Calculations on TlBa2OsO6 in C2/m, No. 12 with r²SCAN yield an E_hull of 55 meV/atom, an atomization energy per atom of 5.04 eV per atom, a Fermi-level density of states of 0.19 per eV per atom, an unrenormalised electronic heat capacity coefficient of 4.4 mJ/(mol K²), a mass density of 7.58 g/cm^3 and a formation energy with SOC of -1.896 eV per atom.

Calculations on Y2V4Zn3N3 in C2/c, No. 15 with r²SCAN yield an E_hull of 64 meV/atom, an atomization energy per atom of 4.75 eV per atom, a Fermi-level density of states of 0.37 per eV per atom, an unrenormalised electronic heat capacity coefficient of 10.3 mJ/(mol K²) and a mass density of 6.35 g/cm^3.

With r2SCAN+rVV10, we obtain for PtSeS in C2/m, No. 12 a vibrational contribution to the entropy at 50 K of 8.4 J/(mol K), a vibrational contribution to the entropy at 100 K of 26.7 J/(mol K), a vibrational contribution to the entropy at 200 K of 61.8 J/(mol K), a vibrational contribution to the entropy at 298 K of 87.6 J/(mol K), a vibrational contribution to the entropy at 600 K of 137.4 J/(mol K) and a vibrational contribution to the entropy at 1000 K of 174.9 J/(mol K).

Calculations on BaTm2NiO5 in Immm with r2SCAN+U, quasi-harmonic to first order, at constant pressure, with the electrons' part, if any yield a heat capacity at constant pressure at 300 K (r2SCAN+U) of 190.8 J/(mol K).

Calculations on Mn2RuIr9 in P4/mmm with r²SCAN yield an E_hull of 4 meV/atom, an atomization energy per atom of 6.58 eV per atom, a Fermi-level density of states of 0.76 per eV per atom, an unrenormalised electronic heat capacity coefficient of 21.6 mJ/(mol K²), a mass density of 19.23 g/cm^3 and a formation energy with SOC of -0.185 eV per atom.

With r2SCAN+U, we obtain for FePdPt2O6 in Cmmm an isochoric heat capacity CV at T = 50 K of 24 J/(mol K), an isochoric heat capacity CV at T = 100 K of 70 J/(mol K), an isochoric heat capacity CV at T = 200 K of 139 J/(mol K), an isochoric heat capacity CV at T = 298 K of 181 J/(mol K), an isochoric heat capacity CV at T = 600 K of 228 J/(mol K) and an isochoric heat capacity CV at T = 1000 K of 241 J/(mol K).

With r²SCAN, we obtain for Ba2SrTaO6 in C2/m, No. 12 an E_hull of 79 meV/atom, an atomization energy per atom of 6.07 eV per atom, a Fermi-level density of states of 0.64 per eV per atom, an unrenormalised electronic heat capacity coefficient of 15.0 mJ/(mol K²), a mass density of 6.47 g/cm^3 and a formation energy with SOC of -2.987 eV per atom.

Calculations on GdCu4Ag in F-43m with r²SCAN yield an isochoric heat capacity CV at T = 50 K of 53.4 J/(mol K), an isochoric heat capacity CV at T = 100 K of 108.0 J/(mol K), an isochoric heat capacity CV at T = 200 K of 136.8 J/(mol K), an isochoric heat capacity CV at T = 298 K of 143.4 J/(mol K), an isochoric heat capacity CV at T = 600 K of 148.2 J/(mol K) and an isochoric heat capacity CV at T = 1000 K of 149.4 J/(mol K).

Calculations on NiRhTe in F-43m with PBEsol+DMFT yield a Sommerfeld coefficient γ of 10.494 mJ/(mol K²).

With PBEsol+DMFT, we obtain for Au2NiGa in I4/mmm, No. 139 a Sommerfeld coefficient γ of 6.140 mJ/(mol K²).

Calculations on Sr2ZnGa3 in Cm, No. 8 with r²SCAN yield an E_hull of 16 meV/atom, an atomization energy per atom of 2.76 eV per atom, a Fermi-level density of states of 0.31 per eV per atom, an unrenormalised electronic heat capacity coefficient of 4.32 mJ/(mol K²) and a mass density of 5.32 g/cm^3.

Calculations on Co2AlSi2 in P-3m1, No. 164 with PBEsol+DMFT yield a Sommerfeld coefficient γ of 3.885 mJ/(mol K²).

Calculations on Zr3SbS8 in R-3m, No. 166 with r2SCAN+rVV10 yield an E_hull of 57 meV/atom, an atomization energy per atom of 5.15 eV per atom, a Fermi-level density of states of 0.15 per eV per atom, an unrenormalised electronic heat capacity coefficient of 4.3 mJ/(mol K²), a mass density of 3.82 g/cm^3 and a formation energy with SOC of -1.369 eV per atom.

With PBEsol+DMFT, we obtain for HfTi2C (100) in Cmmm, No. 65 (4.6 Å slab) a Sommerfeld coefficient γ of 15.780 mJ/(mol K²).

With PBEsol+DMFT, we obtain for full-Heusler TiCo2Si a Sommerfeld coefficient γ of 20.312 mJ/(mol K²).

Calculations on amorphous silicon germanium oxide (Ge/(Si+Ge) = 0.31) with r2SCAN+rVV10 (remark: a learned potential made the glass) yield a lattice vibrational entropy at 300 K of 1.88 k_B per atom and a zero-point energy of 97.2 meV/atom.

Calculations on Co2AgS4 in Fd-3m with PBEsol+DMFT yield a Sommerfeld coefficient γ of 11.711 mJ/(mol K²).

Calculations on HfRuSn in Pnma, No. 62 with r²SCAN yield an E_hull of 137 meV/atom, an atomization energy per atom of 5.76 eV per atom, a Fermi-level density of states of 0.19 per eV per atom, an unrenormalised electronic heat capacity coefficient of 1.32 mJ/(mol K²), a mass density of 11.52 g/cm^3 and a formation energy with SOC of -0.450 eV per atom.

Calculations on TiVC in Cmmm, No. 65 with PBEsol+DMFT yield a Sommerfeld coefficient γ of 4.590 mJ/(mol K²).

With r2SCAN, quasi-harmonic to first order, at constant pressure, with the electrons' part, if any, we obtain for Zn2SnO4 in P4122 a Cp(300 K) from r2SCAN of 138.6 J/(mol K).

With r²SCAN, we obtain for CeTiAsO2 in Cmcm, No. 63 an E_hull of 0.0 meV/atom, an atomization energy per atom of 6.21 eV per atom, a Fermi-level density of states of 0.67 per eV per atom, an unrenormalised electronic heat capacity coefficient of 7.85 mJ/(mol K²) and a mass density of 6.42 g/cm^3.

Calculations on LaCu2Al3 in Cmcm, No. 63 with r²SCAN yield an E_hull of 47 meV/atom, an atomization energy per atom of 4.19 eV per atom, a Fermi-level density of states of 0.31 per eV per atom, an unrenormalised electronic heat capacity coefficient of 4.44 mJ/(mol K²) and a mass density of 5.38 g/cm^3.

Calculations on WTi2S6 in P-6m2, No. 187 (fixed WMo2S6 cell) with PBEsol+DMFT yield a Sommerfeld coefficient γ of 1.773 mJ/(mol K²).

With r²SCAN, we obtain for NaGdRe4O16·4H2O in P-4n2 a vibrational contribution to the entropy at 50 K of 112 J/(mol K), a vibrational contribution to the entropy at 100 K of 265 J/(mol K), a vibrational contribution to the entropy at 200 K of 520 J/(mol K), a vibrational contribution to the entropy at 298 K of 721 J/(mol K), a vibrational contribution to the entropy at 600 K of 1156 J/(mol K) and a vibrational contribution to the entropy at 1000 K of 1527 J/(mol K).

Calculations on Mn2PtCu in I-4m2, No. 119 with r²SCAN yield an E_hull of 0.0 meV/atom, an atomization energy per atom of 4.46 eV per atom, a Fermi-level density of states of 0.39 per eV per atom, an unrenormalised electronic heat capacity coefficient of 3.72 mJ/(mol K²), a mass density of 11.09 g/cm^3 and a formation energy with SOC of -0.442 eV per atom.

With r2SCAN, quasi-harmonic to first order, at constant pressure, with the electrons' part, if any, we obtain for magnesium orthosilicate (Mg2SiO4) in I-42d, No. 122 a Cp(300 K) from r2SCAN of 116.9 J/(mol K). Experiment gives Mg2SiO4 (forsterite, Pnma) a heat capacity of 117.9 J/(mol K) (300 K).

With PBEsol+DMFT, we obtain for PtPdTe4 in P21/c a Sommerfeld coefficient γ of 4.158 mJ/(mol K²).

With r²SCAN, we obtain for SrCaGa3 in Cmcm, No. 63 an E_hull of 11 meV/atom, an atomization energy per atom of 3.04 eV per atom, a Fermi-level density of states of 0.47 per eV per atom, an unrenormalised electronic heat capacity coefficient of 5.55 mJ/(mol K²) and a mass density of 4.30 g/cm^3.

With r²SCAN, we obtain for SrIr2GeSi in I4mm, No. 107 an E_hull of 0.0 meV/atom, an atomization energy per atom of 5.77 eV per atom, a Fermi-level density of states of 0.24 per eV per atom, an unrenormalised electronic heat capacity coefficient of 2.80 mJ/(mol K²), a mass density of 10.33 g/cm^3 and a formation energy with SOC of -0.827 eV per atom.

Calculations on cobalt monoboride (CoB) in Cmcm, No. 63 with r²SCAN yield a lowest optical phonon frequency at Γ (imaginary shown as negative) of 197.3 cm^-1, a direction-averaged CLTE at 300 K of 7.014 10⁻⁶/K, a heat-capacity-weighted average of the mode Grüneisen parameters at 300 K of 1.710, a heat capacity at 300 K under constant pressure of 36.44 J/(mol K) and a S(298.15 K) of 30.68 J/(mol K). When CoB (B27, Pnma) is measured, the heat capacity is 34.6 J/(mol K) (298 K) and the standard entropy is 30.5 J/(mol K) (298 K).

Calculations on Ag2Be2SnS5 in Pc with PET-MAD, harmonic, on a structure that the potential relaxed and DFT didn't yield an upper edge divided by lower edge of the lowest-frequency gap in the phonon spectrum computed with a machine-learning force field (1 without a gap) of 1.11, a zero-point vibrational energy (ZPVE) from a machine-learning interatomic potential of 46.1 meV/atom and a vibrational contribution to the entropy at T = 298 K (ML potential) of 296 J/(mol K).

With r²SCAN, we obtain for La6AgAu5 in Immm, No. 71 an E_hull of 50 meV/atom, an atomization energy per atom of 4.38 eV per atom, a Fermi-level density of states of 0.79 per eV per atom, an unrenormalised electronic heat capacity coefficient of 22.3 mJ/(mol K²), a mass density of 9.88 g/cm^3 and a formation energy with SOC of -0.761 eV per atom.